Crystal; Space group; System; Method; Remark; Result
TaV2 on a c-BN(110) substrate; -; -; r2SCAN with HSE06 band edges; this method failed its lab check; "Schottky barrier to the conduction band 3.28 eV; Schottky barrier to the valence band 2.50 eV"
AgCsTeS3; P21/c, #14; 300 K; r2SCAN+rVV10; -; "size of cubic forces relative to harmonic forces in per cent for classical thermal motion 23; percentage contribution of four-phonon processes to the scattering of heat-carrying phonons 13; tunnelling contribution as a percentage of thermal conductivity 20"